Computed values

Within r²SCAN+U, HgNiF2 (Fdd2) is found to have an E above hull of 256 meV atom⁻¹, a mass density of 7.47 g cm⁻³ and a formation energy per atom including spin-orbit coupling of -1.460 eV per atom.